MACE-MPA-0 (machine-learned potential) predicts that Cr5Se4 (space group I4/m) has a unit-cell volume (18 atoms) of 297.5 Å³ and a volume per atom of 16.53 Å³.

HSE12s gives TaNbAu4 (space group Cmmm) a unit-cell volume (12 atoms) of 204.8 Å³.